Calculated properties

hexagonal HfRuSi (P-62m) was studied in r2SCAN+rVV10, where its D_calc equals 11.06 g/cm³, its formation energy ΔEcp relative to the most competing phases equals 12 meV atom⁻¹, its E_coh equals 7.06 eV per atom and its DOS at EF equals 0.38 per eV per atom.
Within r2SCAN+U+rVV10, rhombohedral VMoCl6 (R-3) is found to have a D_calc of 3.44 g/cm³ and a formation energy ΔEcp relative to the most competing phases of 66 meV atom⁻¹.